DFT results

NdCo2Cd (Pmma) was studied in PBEsol+DMFT (remark: doubtful: differences from other cells or methods may come from unequal k-meshes, smearings or other settings), where its m*/m$_{band}$ equals 2.061.